FeSeO4 (Pnma, No. 62) / r2SCAN+U / mean spins with what they induce (Fe) 4 μB
BaZnCoF6 (C2/c, No. 15) / r2SCAN+U / mean spins with what they induce (Co) 3 μB
CaLaCrSnO6 (Pc) / r2SCAN+U / mean spins with what they induce (Cr) 3 μB
Pb2CeMnO6 (C2/m) / r2SCAN+U / mean spins with what they induce (Mn) 3 μB
BiCoO(AsO4) (P-1, No. 2) / r2SCAN+U / mean spins with what they induce (Co) 3 μB
HfZrCo (Fmmm, No. 69) / r2SCAN / mean spins with what they induce (Co) 0.57 μB
TlPaVO5 (C2/c, No. 15) / r2SCAN / mean spins with what they induce (V) 1 μB
Sc3Mn2Si3 (Cmcm, No. 63) / r2SCAN (remark: With all its spins parallel, the crystal lies 59 meV per spin above this order in r2SCAN, which is far more than in the model. So its spins don't follow the model, and none of these values can be relied on) / mean spins with what they induce (Mn) 2.74 μB
TlMnScS3 (Cmcm, No. 63) / r2SCAN / mean spins with what they induce (Mn) 4.83 μB
SrCaMn2O6 (Pmc21, No. 26) / r2SCAN / mean spins with what they induce (Mn) 2.9 μB
RaFeN3 (Cmcm, No. 63) / r2SCAN / mean spins with what they induce (Fe) 2.33 μB
Hf2V3Al (R-3m, No. 166) / r2SCAN / mean spins with what they induce (V) 1.5 μB
Gd2PoS2 (P-3m1) / r2SCAN+rVV10 / mean spins with what they induce (Gd) 7 μB
CoCO3 (Pnma, No. 62) / r2SCAN+U / mean spins with what they induce (Co) 3 μB
CsRbHgF6 (P3m1, No. 156) / r2SCAN / mean spins with what they induce (Hg) 2 μB
Ba2MgAlSi2 (Ibam) / r2SCAN / mean spins with what they induce (Ba) 0.33 μB
Ag4NiF6 (P4/mnc, No. 128) / r2SCAN+U / mean spins with what they induce (Ni) 2 μB
Cs2RbTiCl6 (C2/m, No. 12) / r2SCAN+U+rVV10 / mean spins with what they induce (Ti) 1 μB
CsCrW2O8 (P-3m1) / r2SCAN+U / mean spins with what they induce (Cr) 3 μB
CsKCoBr4 (P21/m, No. 11) / r2SCAN+U+rVV10 / mean spins with what they induce (Co) 3 μB
Y4Sn2Sb (I-42d, No. 122) / r2SCAN / mean spins with what they induce (Y) 0.25 μB
Na2CdRh2O6 (C2/m, No. 12) / r2SCAN / mean spins with what they induce (Rh) 1 μB
TiVNi6 (P-6m2, No. 187) / r2SCAN / mean spins with what they induce (V) 0.93 μB
AgCdCl6 (P-1, No. 2) / r2SCAN+rVV10 / mean spins with what they induce (Ag) 1 μB
EuSi (Cmcm, No. 63) / r2SCAN+U / mean spins with what they induce (Eu) 7.17 μB
FrTlMnCl4 (P21/m, No. 11) / r2SCAN+U+rVV10 / mean spins with what they induce (Mn) 5 μB
ScIr3B2 (P6/mmm, No. 191) / r2SCAN / mean spins with what they induce (Sc) 0.31 μB
CsPd2F6 (Fd-3m) / r2SCAN / mean spins with what they induce (Pd) 1.49 μB
Co2ZnSi (Fm-3m, No. 225) / r2SCAN / mean spins with what they induce (Co) 0.49 μB
NiThF6 (Fm-3m) / r2SCAN+U / mean spins with what they induce (Ni) 2 μB
Li3RuO4 (P2/c, No. 13) / r2SCAN / mean spins with what they induce (Ru) 2.87 μB
SrCu(TeO3)2 (C2/c, No. 15) / r2SCAN+U / mean spins with what they induce (Cu) 1 μB